First-principles data

yttrium orthoaluminate (YAlO3) [P63cm] was studied in r²SCAN, where its conventional cell volume (Z = 6) equals 350.1 Å³. Within PBEsol, IrCoGeO6 [P-31m] is found to have a unit cell volume of 168.5 Å³ and a number of formula units Z of 2. Ba5SeS3Te [Imm2] was studied in MACE-MPA-0 (machine-learned potential), where its unit cell volume equals 729.2 Å³ and its number of atoms in the cell equals 20. monoclinic RbTaO3 [C2/m] was studied in PBE, where its unit cell volume equals 686.8 Å³, its number of formula units Z equals 8 and its volume per atom equals 17.17 Å³. Mg4Ge3Se5Te2 [R3m] was studied in r²SCAN, where its unit cell volume (hexagonal axes) equals 959.0 Å³, its number of atoms in the cell equals 42 and its volume per atom equals 22.83 Å³. IrCoAl2 [P4/mmm] was studied in r²SCAN (remark: doubtful), where its cell volume V equals 200.8 Å³ and its number of formula units Z equals 4. Within HSE06, Y4AsBi3 [Cmmm] is found to have a unit cell volume (16 atoms) of 473.0 Å³ and a volume per atom of 29.56 Å³. BiInS3 [Cmc21] was studied in PET-OMat-S+D3(BJ) (machine-learned potential), where its cell volume equals 528.1 Å³ and its number of atoms in the cell equals 20.